Calculated properties

According to RPA+ on HSE06's orbitals, diffusion of interstitial hafnium in 4H-SiC (+4 charge state) (remark: this method missed its lab check) has a migration barrier in the (0 0 1) plane of 2.14 eV.